Simulation summary

| compound | symmetry | system | method | remark | formation energy [eV] |
|---|---|---|---|---|---|
| Al₂CO | P4̄m2 | neutral missing O atom (V_O), vs. pure elements, 32 atoms/cell | HSE06 | doubtful: it includes the strain energy of another functional's geometry | 6.4 |
| GeNb₃O₆ | P6₃/mcm | neutral missing Nb atom (V_Nb), Wyckoff position 2a at (0, 0, 0.25), Nb-rich limit | r²SCAN | Another defect let the crystal relax to a form that is 14 meV per atom lower, so the crystal is unstable at 0 K | 1.6 |
| Zr₃Cu₂Tl₂S₈ | C2/m | neutral missing S atom (V_S), S-rich chemical potentials | r²SCAN | - | 3.3 |
| Cr₂O₃ | R3̄c | neutral missing O atom (V_O), O-rich chemical potentials | r2SCAN+U | - | 5.7 |
| Ga₄CaBaO₈ | Imm2 | neutral missing Ca atom (V_Ca), Ca-rich chemical potentials | r²SCAN | - | 10.5 |
| Co₉MnV₂ | P4/mmm | neutral Co-on-Mn antisite (Co_Mn), vs. pure elements, 48 atoms/cell | PBEsol | - | 0.6 |
| Mo₃NbSe₆Te₂ | P3m1 | neutral Se interstitial (Seᵢ), vs. pure elements, 36 atoms/cell | PET-OMAD-S (machine-learned potential) | doubtful: it includes the strain energy of another functional's geometry | 0.9 |
| Y₄GeSnSe₂ | I4̄m2 | neutral Se-on-Ge antisite (Se_Ge), vs. pure elements, 32 atoms/cell | BLYP | doubtful: it includes the strain energy of another functional's geometry | -2.1 |
| double perovskite WMnBa₂O₆ | Fm3̄m | neutral missing Ba atom (V_Ba), Ba-rich chemical potentials | r2SCAN+U | - | 6.8 |
| Ta₄C₃N | Pm3̄m | neutral missing N atom (V_N), N-rich chemical potentials | r²SCAN | - | 1.6 |
| Sn₃AuPt₄Ca₂ | P4̄m2 | neutral Ca-on-Sn antisite (Ca_Sn) (5-fold site), vs. pure elements, 30 atoms/cell | WC | doubtful: it includes the strain energy of another functional's geometry | 0.5 |
| Rb2KYF6 | P21/c | neutral Xe interstitial, 40-atom cell, from the pure elements | HSE06 | - | 1.9 |
| Sn₂Sb₂Se₅ | P3̄m1 | neutral missing Sb atom (V_Sb), vs. pure elements, 36 atoms/cell | HSE06 | doubtful: it includes the strain energy of another functional's geometry | 1.2 |
| Mo2SSeTe2 | Pm | neutral Cu interstitial, 36-atom cell, from the pure elements | rVV10 | - | 1.3 |
| Mg14CrGa | P-6m2 | neutral Cr-on-Mg antisite (next to 1 Cr, 1 Ga and 10 Mg), 32-atom cell, from the pure elements | PET-OMat-S (machine-learned potential) | - | 1.1 |
| Ba2Ag4InSn3 | P-4m2 | neutral Ag vacancy (site 2 of 3), 30-atom cell, from the pure elements | PBEsol | - | 0.9 |